Computed values

PbSi3C3Sn (Pm) ((001)-plane biaxial strain: +2%, cell clamped out of plane) was studied in hybrid DFT (HSE06), where its density of states N(E) averaged over approximately EF ± 0.2 eV equals 0.236 states/eV per atom, its strain energy per atom equals 10.63 meV per atom and its average in-plane normal stress (+ tensile, − compressive) equals 5.191 GPa.
AlIrNiGa (F-43m) was studied in DFT-PBEsol, where its density of states N(E) averaged over approximately EF ± 0.2 eV equals 0.526 states/eV per atom and its mean Fermi velocity ⟨vF⟩ equals 5.565 10⁵ m/s.
V3Te2Se4 (Cm) (uniaxially strained by -1% along [010]) was studied in rev-vdW-DF2, where its density of states N(E) averaged over approximately EF ± 0.2 eV equals 0.547 states/eV per atom, its strain energy per atom equals 0.573 meV per atom and its uniaxial stress (+ tensile, − compressive) equals -0.912 GPa.
Within HSE06+D3(BJ), SnTe2 (P63mc) is found to have a density of states N(E) averaged over approximately EF ± 0.2 eV of 0.210 states/eV per atom.